* tetragonal CuCe₂BaS₅ (#140): r²SCAN magnetization M 0.11 Bohr magnetons per atom
* Ba3Pr4P5 (P-3m1): r2SCAN+rVV10 (remark: 4f moments left out; the magnetic order is undecided) magnetization M 0.09 Bohr magnetons per atom
* cubic BiCa₃I₃ (#221): HSE06 magnetization M 0.00 Bohr magnetons per atom
* Gd3Rb2TlS6 (C2/m): B1WC magnetization M 1.75 Bohr magnetons per atom
* rhombohedral Cu₂Ni₂Co₃ (#160), at 3 GPa: PBEsol magnetization M 0.83 Bohr magnetons per atom
* triclinic C₁₀H₂₆Cl₂N₆NiO₈ (#2): r2SCAN+rVV10 magnetization M 0.04 Bohr magnetons per atom
* monoclinic U₂CdRb₂Se₆ (#12): r2SCAN+rVV10 magnetization M 0.36 Bohr magnetons per atom
* orthorhombic InZn₂Ti₂ (#65): r²SCAN (remark: the magnetic order is undecided) magnetization M 0.00 Bohr magnetons per atom